According to r2SCAN+rVV10, Rb$_{2}$Ag$_{2}$PaTe$_{4}$ (C2/m, #12) has an electron effective mass m* of 6.20 m₀.
At the r2SCAN meta-GGA level, GaPaMoO$_{6}$ (P4$_{2}$nm, #102) shows an electron effective mass m* of 12.00 m₀.
According to r2SCAN meta-GGA, AlNbO$_{4}$ (I4$_{1}$md, #109) has an electron effective mass m* of 1.90 m₀.
According to r2SCAN+rVV10, C$_{6}$H$_{8}$Cl$_{8}$N$_{4}$Pt (Pnnm, #58) has an electron effective mass m* of 2.90 m₀.
According to r2SCAN meta-GGA, AgAl(SO$_{4}$)$_{2}$ (C2/m, #12) has an electron effective mass m* of 0.63 m₀.
At the HSE06 hybrid DFT level, Ba5SrS2Se4 (C2/m) (remark: doubtful) shows an electron effective mass m* of 0.41 m₀.
At the r2SCAN meta-GGA level, ZnCd5Se2Te4 (P3m1) shows an electron effective mass m* of 0.10 m₀.
According to DFT (PBEsol), CaV$_{2}$O$_{6}$ (P-31m, #162) (remark: doubtful) has an electron effective mass m* of 2.61 m₀.
According to r2SCAN meta-GGA, KLi2CuO2 (I4/mmm) (remark: doubtful) has an electron effective mass m* of 0.85 m₀.
According to LAK, Cs$_{4}$BiSbO$_{5}$ (Cm, #8) (remark: doubtful) has an electron effective mass m* of 0.98 m₀.
At the r2SCAN+U level, Ba2Ni(OH)6 (P21/c) shows an electron effective mass m* of 6.30 m₀.
At the r2SCAN meta-GGA level, CuAg$_{2}$NbS$_{3}$Te (Cc, #9) shows an electron effective mass m* of 1.21 m₀.
At the r2SCAN+rVV10 level, Zr(HPO$_{3}$)$_{2}$ (P-3m1, #164) shows an electron effective mass m* of 1.20 m₀.
At the r2SCAN+U level, K$_{2}$Co$_{2}$PtO$_{6}$ (C2/m, #12) shows an electron effective mass m* of 1.90 m₀.
According to r2SCAN+U, SrCoPuO6 (P-31c) has an electron effective mass m* of 8.60 m₀.
According to r2SCAN+rVV10, Zn$_{3}$MnTe$_{4}$ (P-43m, #215) has an electron effective mass m* of 0.99 m₀.
At the r2SCAN+rVV10 level, Na3PrNd2Te6 (C2/m) shows an electron effective mass m* of 0.44 m₀.
According to DFT (PBEsol), orthorhombic Bi$_{2}$Se$_{3}$ (Pnma, #62) (-0.75% biaxial strain in the (001) plane) has an electron effective mass m* of 0.20 m₀. When unstrained Bi2Se3 (R-3m) is measured, the electron mass is 0.16 m_e (density-of-states, from transport, extrapolated to band edge).
At the r2SCAN+rVV10 level, CsBSe$_{3}$ (Cc, #9) shows an electron effective mass m* of 1.90 m₀.
At the DFT (PBEsol) level, BaSr$_{2}$AlO$_{4}$F (I4/mcm, #140) (-0.8% biaxial strain in the (110) plane) (remark: doubtful) shows an electron effective mass m* of 1.24 m₀.
At the AM05 level, Cu$_{2}$CdHfSe$_{2}$Te$_{2}$ (Fmm2, #42) (remark: doubtful) shows an electron effective mass m* of 0.60 m₀.
At the r2SCAN meta-GGA level, HfZr$_{2}$Pt$_{4}$Sb$_{4}$ (I-42m, #121) shows an electron effective mass m* of 0.33 m₀.
At the r2SCAN meta-GGA level, AlGeO$_{3}$ (P-31m, #162) shows an electron effective mass m* of 0.43 m₀.
According to r2SCAN+rVV10, C$_{12}$H$_{8}$CoCuN$_{8}$O$_{4}$ (C2/c, #15) has an electron effective mass m* of 24.00 m₀.
According to r2SCAN+rVV10, Cu$_{3}$(TeO$_{3}$)$_{2}$Cl$_{2}$ (C2/m, #12) has an electron effective mass m* of 1.60 m₀.
According to DFT-LDA, In$_{2}$AlGaSe$_{6}$ (R3m, #160) (1 + 1 superlattice) has an electron effective mass m* of 0.10 m₀.
According to GAM, MgPbP2 (I-42d) (+1.6% uniaxial strain along [001]) has an electron effective mass m* of 0.09 m₀.
According to DFT-LDA, AgNa$_{2}$VSe$_{4}$ (I-42m, #121) (on the lattice of KNa2VSe4) has an electron effective mass m* of 0.42 m₀.
At the r2SCAN meta-GGA level, Ba6Bi2Al12O27 (R3) shows an electron effective mass m* of 2.00 m₀.
At the r2SCAN meta-GGA level, Ag2BiScSe4 (Amm2) shows an electron effective mass m* of 0.50 m₀.
According to HLE16, Al5As3Se3 (Pmm2) has an electron effective mass m* of 0.22 m₀.
According to r2SCAN meta-GGA, Mg4B6O12Se (I-43m) has an electron effective mass m* of 0.48 m₀.